{"compound": "intermetallic TiFePd4", "space_group": "Cmmm", "system": "neutral V_Ti, 36-atom supercell", "method": "PBEsol+DMFT", "maximum long-time d-shell magnetic moment in the paramagnetic phase [Bohr magnetons]": 2.737, "largest instantaneous d-shell moment m_inst [Bohr magnetons]": 2.876}